{"formula": "AgPd3O6", "sg": "Cmmm", "xc": "DFT (r2SCAN)", "formation enthalpy [eV/atom]": -0.49}
{"formula": "Li4Bi2Al2Se3S5", "sg": "#1", "xc": "DFT (r2SCAN)", "remark": "doubtful: it includes the strain energy of another functional's geometry", "formation enthalpy [eV/atom]": -1.05}
{"formula": "Li3Mo(PO4)2", "sg": "#12", "xc": "r2SCAN+U", "formation enthalpy [eV/atom]": -2.51}
{"formula": "Co2Pt4AuPd", "sg": "#99", "xc": "PET-OMat-S (machine-learned potential)", "formation enthalpy [eV/atom]": -0.06}